First-principles data

compound; space group; functional; scattering efficiency of the strongest Raman-active phonon [×10⁻⁹ per cm per sr]; sum of the scattering efficiencies of all Raman lines [×10⁻⁹ per cm per sr]
alpha′-InAg3; Pm-3m; DFT (r2SCAN); 0; 0
LaCuO3; Pm-3m; DFT (r2SCAN); 0; 0
Zr3MgN; Pm-3m; DFT (r2SCAN); 0; 0